crystal; space group; system; functional; remark; result
β-RuP4; -; oxygen on the phosphorus site (O_{P}), crystallographic site 2i, (x, y, z) = (0.27, 0.43, 0.45); r2SCAN with HSE06 band edges; -; "transition level above valence band (+1/0) 1.07 eV; transition level below conduction band (+1/0) 0.85 eV; transition level above valence band (0/-1) 1.44 eV; transition level below conduction band (0/-1) 0.49 eV"
GaScLi2Se4; No. 82; -; r2SCAN+D3(BJ)-ATM; without LO-TO splitting; highest zone-center phonon frequency 342 cm-1
Al3Ac2Si; No. 25; -; r²SCAN; -; "states at the Fermi level per eV per atom of its element (Ac 6d) 0.71; states at the Fermi level per eV per atom of its element (Ac 5f) 0.067; states at the Fermi level per eV per atom of its element (Al 3p) 0.17; states at the Fermi level per eV per atom of its element (Si 3p) 0.10"
PrRhGe3; I4mm; -; r²SCAN; -; "colour CIELAB (L*) 79; colour CIELAB (a*) 3; colour CIELAB (b*) 2; colour CIELAB (C*) 4"
Pm2P3N7; No. 15; -; r²SCAN; -; volume 11.9 Å³/atom
WNi6Al; P4/mmm; -; r²SCAN; -; "width of hyperbolic range 0.00 eV; mean interband ε2 from 800 to 2500 nm 46"
FeSrPoO6; No. 5; -; r2SCAN+U; -; "other spins edge below the valence band top 0.72 eV; other spins edge above the conduction band bottom 0.21 eV"
C; Fd-3m; Be on C's site next to S on C's site; r²SCAN; -; transition level above valence band (0/-1) 4.35 eV
AlFeB4; No. 191; -; r²SCAN; -; volume 8.2 Å³/atom
CuAl2(101)/ScGe2(001); -; -; r2SCAN+rVV10; -; "work of separation 1.99 J/m²; shortest distance across 2.31 Å; contact potential 0.40 eV"
NiGeAs; No. 31; -; r²SCAN; -; "electrons per atom (filled shells, As 4s) 1.7; band centre from the Fermi level (filled shells, As 4s) -11.22 eV; electrons per atom (filled shells, As 4p) 3.5; band centre from the Fermi level (filled shells, As 4p) -3.79 eV"
TaNaN2; No. 166; -; r2SCAN shifted to the HSE06 gap; -; "refractive index at long wavelengths 2.71; electronic permittivity 7.34; refractive index at 589 nm 2.96; birefringence at long wavelengths 0.592; birefringence at 589 nm 0.763; onset of direct absorption at 1 per μm 2.92 eV"
MoNi3 on 4H-SiC(0001); -; -; r²SCAN; -; interface energy 1.58 J/m²
MoCu2CsBr8; No. 12; -; r2SCAN+U+rVV10; -; "magnetisation 0.031 T; spin polarisation at Fermi level 100 %"
PtCo5Se12; No. 12; -; r2SCAN+rVV10; -; formation energy -0.31 eV/atom
V6GaAs; Pm-3; -; r²SCAN; -; "reflectance (450 nm) 60 %; reflectance (550 nm) 59 %; reflectance (633 nm) 60 %; reflectance (650 nm) 60 %"